Calculations on Au3O4 (P21/c) with DFT (r2SCAN) yield a net spin moment μS from a spin-orbit calculation of 0.52 μB per formula unit.